Calculated properties

Calculations on Ba2TaNbO6 (Fm-3m) with DFT (r2SCAN) yield a reflectance (450 nm) of 4 %, a reflectance (550 nm) of 3 %, a reflectance (633 nm) of 40 % and a reflectance (650 nm) of 49 %.
Calculations on Sb2P4O13 (C2/c) with r²SCAN+rVV10 yield a field gradient Vzz (Sb) of -27.1 ×10²¹ V/m², a field gradient's asymmetry (Sb) of 0.15, a quadrupole coupling size (Sb) of 356 MHz and a highest NQR line (Sb) of 106 MHz.
Calculations on dirubidium selenate (Pnma) with DFT (r2SCAN) yield a highest polar longitudinal frequency of 909 cm-1.
Calculations on Cu3CdTi4O12 (Im-3) with r²SCAN+U yield a nearest neighbours (Cu–O) of 1.96 Å, a nearest neighbours (Ti–O) of 1.96 Å and a nearest neighbours (Cd–O) of 2.61 Å.
With r²SCAN+U, we obtain for Na3CeI6 (C2) an energy above hull of 5 meV/atom and a density of 3.96 g/cm³.
With r²SCAN+U, we obtain for BiMnIrO6 (P42nm) (temperature: 600 K) a cubic forces at classical thermal displacements percent of harmonic of 22, a four phonon percent of heat carrying phonons scattering of 11 and a tunnelling percent of conductivity of 28.
Calculations on AgGeSbO5 (C2/c) with r²SCAN + SOC (remark: The undoped crystal's own electrons and holes change the coefficient by 10 μV/K or more up to 10¹⁸ per cm³ at 600 K and up to 10²⁰ at 900 K, and the second set's often at heavier doping and lower temperature too. Those values, of which some even have their sign reversed, hang on the gap, and on giving electrons and holes the same relaxation time. r2SCAN usually makes a gap too narrow. HSE06 gives these bands a gap of 2.05 eV; The holes are so heavy that they may hop rather than move in bands, which the calculation assumes) yield a undoped conductivity over relaxation time (600 K) of 0.0043 ×10¹⁸ per Ω m s and a undoped conductivity over relaxation time (900 K) of 0.11 ×10¹⁸ per Ω m s.
Calculations on CaCoZnGa2 (P4/mmm) with DFT (r2SCAN) yield a permittivity at 633 nm (ε1) of 12 and a permittivity at 633 nm (ε2) of 18.
Calculations on La2Ag3Si (Pmm2) with SevenNet-l3i5 (machine-learned potential) yield a volume of 24.5 Å³ per atom.
With DFT (r2SCAN), we obtain for Sc5Pd9Si7 (P-6) a nearest neighbours (Pd–Si) of 2.36 Å and a nearest neighbours (Sc–Si) of 2.77 Å.
With DFT (r2SCAN), we obtain for Y3IrCu2Al3 (P-62m) a resistivity times mean free path along worst axis of 14.8 ×10⁻¹⁶ Ω m².
With DFT (r2SCAN), we obtain for CoGaRhS4 (P4122) a mean Bader basin volume (Co) of 9.6 Å³, a mean Bader basin volume (Ga) of 14.0 Å³, a mean Bader basin volume (Rh) of 13.8 Å³ and a mean Bader basin volume (S) of 20.3 Å³.
Calculations on Al2NAs (Pmma) with HSE06+D3 yield a volume of 15.1 Å³ per atom.
Calculations on ThNi2H6 (P-62m) with DFT (r2SCAN) yield a formation energy of -0.10 eV per atom.
With DFT (r2SCAN), we obtain for Pt6B (Fddd) a states at the Fermi level of 0.98 per eV per atom.
With r²SCAN+U, we obtain for NiPtO3 (Pna21) a volume of 10.1 Å³ per atom.
Calculations on P42/mnm MnO2(101) on P63/mmc BN(0001) with r²SCAN+rVV10 yield a work of separation of 0.38 J/m², a shortest distance across of 2.88 Å and an interface dipole of 0.44 eV.
Calculations on RbUOBr4 (C2/m) with hybrid DFT (HSE06) yield a calculated band gap of 3.19 eV.
Calculations on Sc2NiAg (P4/mmm) with DFT (r2SCAN) yield a nearest neighbours (Sc–Ni) of 2.74 Å and a nearest neighbours (Sc–Ag) of 2.97 Å.
Calculations on Na3GaV2O4 (R-3m) with r²SCAN, from the optical spectrum yield a plasma energy of the free electrons of 3.98 eV.
Calculations on the (100) surface of Hf2TiGa2 (P4/mbm) (3.5 Å film) with hybrid DFT (HSE06) yield a work function of 4.12 eV.
With DFT (r2SCAN), we obtain for HfZrSi (P4/nmm) (on the lattice of HfTiSi) (remark: without LO-TO splitting) a highest zone-center phonon of 405 cm⁻¹.
Calculations on ScIr2Sn2 (Pmmn) with DFT (r2SCAN) yield a mean interband ε2 from 800 to 2500 nm of 22.
With r²SCAN+rVV10, we obtain for NiBSb2 (P21/c) a magnetic moment of 0.00 μB per atom.